In2HgS4 in Fd-3m by DFT-r2SCAN -> binding energy of the lowest exciton with the ions' screening 0.0039 eV, radius of the lowest exciton with the ions' screening 100.3 Å, share by which the ions weaken the lowest exciton's binding 79 %, phonon energy under which nine tenths of the ions' screening lies 39 meV
beta-GaSe, nanosheet, 4-layer-thick film by DFT (LDA) -> cleavage energy 0.14 J/m²